Q: What does r²SCAN give for Er4Si2O7S3 [I4_1/amd, #141]?
A: The electron effective mass in the ab plane is 1.7 m_0 and the electron effective mass along [001] is 0.94 m_0.

Task: estimate the r²SCAN result for NdCoSi3 [I4mm].
Answer: averaged Nd self-IFC 140 N/m, averaged Co self-IFC 225 N/m and averaged Si self-IFC 134 N/m

Q: What does r²SCAN+rVV10 give for the 189Os nuclear gamma resonance (NGR) spectrum of (NO2)OsF6 [Cmmm, #65]?
A: The Os isomer shift relative to a ¹⁸⁹Ir source is 0.20 mm/s.

Task: estimate the r²SCAN result for Cu4NiSi2S7 [P1] (at 300 K).
Answer: lattice thermal conductivity along the a axis 5.4 W/m-K, κL along b 5.1 W/m-K and κ_lat (c axis) 5.2 W/m-K

Q: What does GGA-PBEsol give for scheelite-type HfGeO4 (+2.4% (001) biaxial strain)?
A: The lowest zone-center optical phonon frequency (negative if imaginary) is 135.4 cm⁻¹, the mean clamped-ion dielectric constant is 4.841, the long-wavelength index of refraction (isotropic average) is 2.200 and the linear birefringence (e-ray index minus o-ray index) is -0.083.

Q: What does r²SCAN with spin–orbit coupling give for LaPdScTe3 [P21/m] (remark: The undoped crystal's own electrons and holes change the coefficient by 10 μV/K or more up to 10²⁰ per cm³ at 300 K, up to 10²⁰ at 600 K and up to 10²⁰ at 900 K, and the second set's often at heavier doping and lower temperature too. Those values, of which some even have their sign reversed, hang on the overlap, and on giving electrons and holes the same relaxation time. r2SCAN can close a real gap. HSE06 gives these bands no gap)?
A: The Seebeck coefficient S of the undoped material at 300 K along the principal axis of lowest conductivity is 9 μV/K, the Seebeck coefficient S of the undoped material at 600 K along the principal axis of lowest conductivity is 8 μV/K and the Seebeck coefficient S of the undoped material at 900 K along the principal axis of lowest conductivity is 6 μV/K.

Q: What does r²SCAN give for LaOS [Cmce, #64] (300 K)?
A: The upper cut-off frequency enclosing 50% of the integrated spectral thermal conductivity κ(ω) for 100 nm grains is 80 cm⁻¹ and the upper cut-off frequency enclosing 90% of the integrated spectral thermal conductivity κ(ω) for 100 nm grains is 316 cm⁻¹.

Task: estimate the r²SCAN+U result for the aluminum vanadium oxide AlVO3 [P-1, #2].
Answer: heat of formation -2.93 eV per atom

Task: estimate the r²SCAN result for the yttrium rhodium silicide YRh2Si2 [I4/mmm, #139].
Answer: lattice vibrational free energy at 50 K 43 meV per atom, lattice vibrational free energy at 100 K 41 meV per atom, lattice vibrational free energy at 200 K 28 meV per atom, lattice vibrational free energy at 298 K 5 meV per atom, lattice vibrational free energy at 600 K -105 meV per atom and lattice vibrational free energy at 1000 K -310 meV per atom

Q: What does r²SCAN give for V-phase Mg2Cu6Al5?
A: The lightness (L*) is 84, the CIE a* is -3, the b* (CIELAB color) is -5 and the C* is 5.

Q: What does r²SCAN give for Fe2RhPt [P4/mmm]?
A: The Fe-site μ_spin magnitude (incl. SOC) is 3.32 Bohr magnetons.

Task: estimate the HSE result for the copper rhodium fluoride Cu2RhF6 [Pnnm, #58].
Answer: theoretical smallest valence-to-conduction band separation at the same k-point 0.18 eV

Task: estimate the r²SCAN result for the Sr-In compound SrIn2 [Imma, #74].
Answer: ε2^inter(0.5 eV) 29, ε2^inter(0.75 eV) 30, ε2^inter(1 eV) 29, ε2^inter(1.25 eV) 26, ε2^inter(1.5 eV) 25 and ε2^inter(2 eV) 33

Q: What does vdW-DF2 give for the strontium zinc oxide SrZn2O3 [Immm, #71] (-3% (001) biaxial strain)?
A: The strain-induced change in total energy is 15.68 meV per atom and the average of the two in-plane principal stresses (tension taken as positive) is -6.015 GPa.

Q: What does r²SCAN give for the (0001) surface of Li-Y-Ga compound LiYGa4 [P-6m2, #187] (Li termination above Ga)?
A: The vacuum work function is 2.84 eV.

Q: What does N12 give for the rubidium potassium thallium bromide Rb2KTlBr4 [P2/m, #10]?
A: The θD^el is 130.2 K.

Q: What does HSEsol give for the (10-11) surface of Ru-Pt compound Ru2Pt3 [R-3m, #166] (4.7 Å thick film)?
A: The DOS within ~0.2 eV of EF is 0.982 states/eV per atom.

Q: What does r²SCAN+rVV10 give for the barium calcium tin telluride Ba2CaSnTe4 [P2/m, #10]?
A: The first-neighbor distance r(Ca–Te) is 3.23 Å, the first-neighbor distance r(Sn–Te) is 3.24 Å and the first-neighbor distance r(Ba–Te) is 3.46 Å.

Task: estimate the r²SCAN result for the barium silicide Ba3Si4 [P4_2/mnm, #136].
Answer: sum of the 0 K compliance matrix elements S11 and S12 19.7 1/TPa, compliance coefficient S13 (0 K) -9.36 1/TPa and compliance coefficient S33 (0 K) 26.7 1/TPa

Q: What does GGA-PBEsol give for LaScGa2 [P4/mmm] (+1% uniaxial strain along [001], other dimensions held)?
A: The lowest zone-center optical phonon frequency (negative if imaginary) is 87.25 cm⁻¹.

Task: estimate the r²SCAN+rVV10 result for a film of Li3Sb(111) on Bi2Te3(0001).
Answer: ideal work of separation (W_sep) 0.56 J m-2 and shortest interatomic distance across the interface 2.78 Å

Task: estimate the PET-OMat-S (machine-learned potential) result for TaNbCrMoC2 [P3m1, #156] (2/2 SL).
Answer: heat of formation -0.30 eV per atom

Task: estimate the r²SCAN result for the barium platinum oxide Ba3PtO6 [C2/m, #12].
Answer: average partial charge on barium by Bader partitioning 1.57 e, average partial charge on platinum by Bader partitioning 1.99 e and average partial charge on oxygen by Bader partitioning -1.12 e

Task: estimate the r²SCAN+rVV10 result for BiHgO2Br [P2_1/m, #11].
Answer: heat of formation -0.94 eV per atom